Simulation summary

Cs₄Pm₃YS₈ (space group R-3m, No. 166) by r²SCAN+rVV10 => electron mass (in the ab plane) 0.46 m_e, electron mass (along c) 0.59 m_e
SiSb₂Te₄ (space group R-3m, No. 166), ordered R-3m structure with 20% unlike-atom pairs by HSE06 => calculated band gap 0.00 eV
scrutinyite (plumbic oxide) by r²SCAN with spin-orbit coupling => inversion energy by r2SCAN (negative if inverted) -0.18 eV
BaCaAuAs (space group F-43m, No. 216) by PET-OMAD-S (machine-learned potential) => volume 26.8 Å³ per atom
manganese thiophosphate (MnPS₃) (space group C2/m, No. 12), 600 K by r²SCAN+rVV10 => frequency below which heat is carried in 100 nm grains (50%) 52 cm-1, frequency below which heat is carried in 100 nm grains (90%) 109 cm-1
SrMg₂Au₄ (space group I4/mmm, No. 139) by r2SCAN => quadrupole coupling size (Mg) 1.67 MHz, highest NQR line (Mg) 0.500 MHz
Sc2Mn3Rh (space group P63/mmc) by r2SCAN => shear modulus 56.3 GPa, Young's modulus 140 GPa, Poisson ratio 0.25, density 5.99 g/cm³, hydrostatic bulk modulus 91.3 GPa, universal anisotropy index 0.13
PtIrGeSi (space group Pm, No. 6) by r2SCAN => shortest distance from Pt to its first shell of neighbours 2.427 Å, longest distance from Pt to its first shell of neighbours 3.041 Å
CuBiSb (space group I4mm, No. 107) by HSE06+D3(BJ) => calculated band gap 0.00 eV
LiGa₃As₂Se₂ (space group P-4m2, No. 115) by PBEsol => elastic constant C13 34.36 GPa, elastic constant C33 67.62 GPa, elastic constant C44 24.65 GPa, Poisson's ratio (Hill average) 0.281, longitudinal speed of sound in a polycrystal 4.213 km/s, transverse speed of sound in a polycrystal 2.323 km/s
cubic TiC(100) with a cubic ZrO₂(110) (distorted by relaxation) overlayer by r²SCAN+rVV10 (remark: it rests on a soft mode; an idealized interface; this method failed its lab check) => inverse interface capacitance with relaxed ions 2.1 m²/F, added equivalent oxide thickness with relaxed ions 0.7 Å
Ba2AsTe4 (space group P21/m) by r²SCAN+rVV10 => states at the Fermi level per eV per atom of its element (Ba 5d) 0.036, states at the Fermi level per eV per atom of its element (As 4s) 0.073, states at the Fermi level per eV per atom of its element (As 4p) 0.10, states at the Fermi level per eV per atom of its element (Te 5s) 0.006, states at the Fermi level per eV per atom of its element (Te 5p) 0.19
Ag2Ga2SeSTe2 (space group C2) by MACE-MPA-0 (machine-learned potential) => volume 27.7 Å³ per atom
ScBi₂SbS₆ (space group P1, No. 1), [001] axis strained uniaxially by +1.2% by PBEsol => lowest optical phonon at the zone centre (negative if imaginary) 37.29 cm⁻¹, mean electronic relative permittivity 11.23, long-wavelength refractive index (mean over directions) 3.351
ilmenite-type calcium metastannate by r²SCAN with HSE06 band edges => p type limit above valence band 1.74 eV, n type limit below conduction band 0.14 eV
L21 Co₂NbGa, (110) surface plane, Co₂NbGa-terminated, with Co₂NbGa beneath by r2SCAN => tensile surface stress averaged over directions 3.4 N/m
ScNbAs2 (space group R3m) by r2SCAN => absorption of a small sphere in water (400 to 700 nm) 11 μm²/μm³, absorption of a small sphere in water (700 to 1350 nm) 3.3 μm²/μm³
MgAg₆In₂ (space group P4₂/mnm, No. 136) by r2SCAN => width of hyperbolic range 0.00 eV, mean interband ε2 from 800 to 2500 nm 26
Nb₃Zn₃N (space group Fd-3m, No. 227) by r2SCAN => plasma frequency 2.16 eV, rms Fermi velocity 1.95 ×10⁵ m/s, resistivity times mean free path 22.7 ×10⁻¹⁶ Ω m²
CaCo₂B₆ (space group Immm, No. 71) by r2SCAN => interband ε2 (0.5 eV) 19, interband ε2 (0.75 eV) 19, interband ε2 (1 eV) 38, interband ε2 (1.25 eV) 34, interband ε2 (1.5 eV) 30, interband ε2 (2 eV) 15
AgAuIn₃AsTe₄ (space group C2, No. 5) by r²SCAN+rVV10 => bulk modulus 32 GPa
La₂Ag₃ (space group I4/mmm, No. 139) by r2SCAN => reflectance (450 nm) 49 %, reflectance (550 nm) 55 %, reflectance (633 nm) 58 %, reflectance (650 nm) 58 %
Mg6In2Ga (space group P-62m) by r2SCAN => elastic constant (C11) 87.1 GPa, elastic constant (C12) 31.9 GPa, elastic constant (C13) 35.5 GPa, elastic constant (C33) 55.8 GPa, elastic constant (C44) 20.0 GPa
β-gallium sesquioxide, Ca_Ga–Hᵢ pair by HSE06 => net spin moment (charge +1) 1 μB, net spin moment (charge 0) 0 μB
BaSm₂CuO₅ (space group P4/mbm, No. 127) by HSE06 (remark: 4f levels left out) => calculated band gap 3.77 eV
cubic BaTiO3 (space group Pm-3m) by GW (G₀W₀@r²SCAN) => calculated least direct gap 3.45 eV, quasiparticle weight at valence top 0.73, quasiparticle weight at conduction bottom 0.74, calculated band gap with spin-orbit coupling 3.28 eV, calculated least direct gap with spin-orbit coupling 3.39 eV [experiment: band gap = 3.41 eV (thermal gap from high-temperature equilibrium conductivity (above 600 C), conductivity minimum vs PO2)]
Pb₃Bi₂Se₆ (space group R-3m, No. 166) by r²SCAN+rVV10 => calculated least direct gap 0.71 eV, calculated band gap with spin-orbit coupling 0.17 eV
Y2FeGe2 (space group C2/m) by r2SCAN => electrons per atom (filled shells, Ge 4p) 3.1, band centre from the Fermi level (filled shells, Ge 4p) -2.80 eV
Ta₃Zr₂CN₄ (space group P3m1, No. 156), in the Ta₃Nb₂CN₄ lattice by r2SCAN => resistivity from phonons at 300 K (in the basal plane) 29.13 μΩ cm, electron-phonon coupling constant λ 0.543, electrons' mean free path at 300 K 3.693 nm
Lu₃TaO₇ (space group C222₁, No. 20) by G0W0 with spin-orbit coupling => calculated band gap 5.50 eV
tetragonal CuInS₂(110)/B3 BeTe(110) heterojunction by HSE06 => valence offset (film less substrate) -0.52 eV
Cs₂Ce₂PaSe₆ (space group C2/m, No. 12) by r²SCAN+rVV10 => volume 37.2 Å³ per atom